{"formula": "VZnBi", "sg": "I4/mmm", "xc": "GGA-PBEsol", "unit cell volume (Z = 4) [Å³]": 223.2, "volume per atom [Å³]": 18.60}
{"formula": "Hf3Nb2", "sg": "P3m1, #156", "xc": "MACE-MPA-0 (machine-learned potential)", "volume of the unit cell [Å³]": 206.9, "number of atoms in the cell": 10, "volume per atom [Å³]": 20.69}